Simulation summary

- tantala (space group No. 8), H_i center, Δμ at the growth limit of lowest defect ΔHf: r2SCAN with HSE06 band edges (remark: further charges may be stable) formation energy ΔEf with the Fermi level at the center of the bandgap -0.15 eV
- SrCaF4 (space group No. 141): r²SCAN electronic contribution to the dielectric constant 2.18, ε_ion 4.99, index of refraction 1.48, Δn 0.001, reflectivity below the band gap 0.037, electronic polarizability 5.97 Å³ per formula unit
- Sn5S2Te3 (space group No. 8), +2% biaxial strain parallel to (001), zero out-of-plane strain: GGA-PBEsol average nearest-neighbour interatomic distance 2.896 angstrom, minimum first-shell coordination distance d_min of S 2.757 angstrom, maximum distance from S to its first-shell neighbors 3.136 angstrom
- AgTa3S6 (space group No. 193): r²SCAN number of 4d electrons per silver atom in filled states 9.8, EF-referenced center of mass of the occupied Ag 4d partial DOS -3.75 eV, number of 5d electrons per tantalum atom in filled states 3.9, number of 3p electrons per sulfur atom in filled states 4.5, EF-referenced center of mass of the occupied S 3p partial DOS -3.74 eV
- K2NaIBr6 (space group No. 2): HSE computed minimum direct energy gap 2.47 eV, computed Eg (with SOC) 2.25 eV, computed smallest same-k valence-to-conduction gap with SOC 2.34 eV
- LaSe3 (space group No. 63): r2SCAN+rVV10 lanthanum electric field gradient (Vzz) 5.06 ×10²¹ V/m², asymmetry parameter η of the La EFG tensor 0.00, absolute value of eQV_zz/h at the lanthanum nucleus 25.2 MHz, highest La NQR frequency 5.40 MHz
- CeP2S6 (space group No. 84): r2SCAN+rVV10 E_form -0.9 eV per atom
- delafossite CuGaO2 (space group R-3m): r²SCAN specific heat capacity at room temperature 0.470 J g⁻¹ K⁻¹